| compound | space group | system | theory | remark | result |
|---|---|---|---|---|---|
| Be$_{5}$Fe | F$\bar{4}$3m | +3% uniaxial strain along [001], other dimensions held | GGA-PBEsol | - | strain energy per atom 6.221 meV atom⁻¹; uniaxial stress σ (positive in tension) 8.102 GPa |
| Hg$_{4}$SrAs$_{2}$ | R$\bar{3}$m | -0.8% uniaxial strain along [11-20] | r²SCAN | doubtful | strain energy per atom 0.113 meV atom⁻¹ |
| BaRh$_{3}$Sn$_{2}$ | P6/mmm | -1% biaxial strain in the (11-20) plane | GGA-PBEsol | doubtful | strain energy per atom 3.144 meV atom⁻¹ |
| Zr$_{3}$Ti$_{6}$CN$_{2}$ | C2/m | +2.4% biaxial strain in the (001) plane | PET-MAD-S 1.6 (machine-learned potential) | - | strain energy per atom 14.29 meV atom⁻¹; mean in-plane normal stress in the tension-positive convention 6.049 GPa |